Simulation summary

| compound | symmetry | case | theory | result |
|---|---|---|---|---|
| Sc₄CoNi₃ | #123 | - | r2SCAN | net spin moment 0.00 μ_B/atom |
| Sn₆GeO₈ | #186 | point defect V_O (q = 0) (site 3 of 4), cell size N_atoms = 30 | HSE06 | calculated largest E_g near the Fermi energy 1.333 eV; calculated occupied-unoccupied gap 1.333 eV |